Simulation summary

YHfCu in I4/mmm by r²SCAN => reflectance at 450 nm 47 %, reflectance at 550 nm 52 %, reflectance at 633 nm 49 %, reflectance at 650 nm 50 %
SnTiAs in P4/nmm by r²SCAN => reflectance at 450 nm 52 %, reflectance at 550 nm 50 %, reflectance at 633 nm 49 %, reflectance at 650 nm 49 %